According to r²SCAN, Ta4NiP in I422, No. 97 has a cell volume of 184.8 Å³ and a number of formula units Z of 2.